DFT results

According to r²SCAN+rVV10, Ba2CaTe2 (P4/mbm) has a ρ × λ (worst axis) of 408 ×10⁻¹⁶ Ω m².

At the DFT (r2SCAN) level, La$_2$Pd$_6$BSb (R$\bar{3}$m) shows a ρ × λ (worst axis) of 40.2 ×10⁻¹⁶ Ω m².